{"compound": "CsKNaLuF₆", "space_group": "No. 82", "method": "HISS+SOC", "remark": "doubtful: the cell and its end members may not have kept one structure", "ΔE_mix vs. I4/m K₂NaLuF₆ and I4/m Cs₂NaLuF₆ [meV per atom]": 9.708}